r2SCAN predicts that Au2BaO16S4 (C2/m, No. 12) has a number of electrons in occupied 2p states per O atom of 4.8 and an occupied O 2p band center relative to the valence band maximum of -3.08 eV.